First-principles data

[r²SCAN] LaGa3Ge (Cmcm): resistivity times mean free path along worst axis = 19.7 ×10⁻¹⁶ Ω m²
[r²SCAN] Ba2NiPt3Sn4 (No. 115): resistivity times mean free path along worst axis = 41.2 ×10⁻¹⁶ Ω m²
[r²SCAN] Zr3TiFe8 (No. 160): resistivity times mean free path along worst axis = 16.3 ×10⁻¹⁶ Ω m², spin polarisation of current = 4 %
[r²SCAN] GdUIr2 (No. 11): resistivity times mean free path along worst axis = 21.2 ×10⁻¹⁶ Ω m², spin polarisation of current = -42 %
[r²SCAN] W2NiP3 (No. 12): resistivity times mean free path along worst axis = 30.4 ×10⁻¹⁶ Ω m²
[r²SCAN] Fe2Pd8Zn (No. 12): resistivity times mean free path along worst axis = 18.2 ×10⁻¹⁶ Ω m², spin polarisation of current = 58 %
[r²SCAN] HfNi7P2 (No. 139): resistivity times mean free path along worst axis = 40.5 ×10⁻¹⁶ Ω m²
[r²SCAN] Sc6As2PSe3 (No. 12): resistivity times mean free path along worst axis = 26.7 ×10⁻¹⁶ Ω m²
[r2SCAN+rVV10] In4SnBi4 (No. 87): resistivity times mean free path along worst axis = 11.8 ×10⁻¹⁶ Ω m²
[r²SCAN] Sr3Mg4 (No. 139): resistivity times mean free path along worst axis = 17.8 ×10⁻¹⁶ Ω m²
[r²SCAN] ZrTi5Nb2 (No. 42): resistivity times mean free path along worst axis = 18.8 ×10⁻¹⁶ Ω m²
[r²SCAN] NdRuSi3 (No. 107): resistivity times mean free path along worst axis = 20.6 ×10⁻¹⁶ Ω m²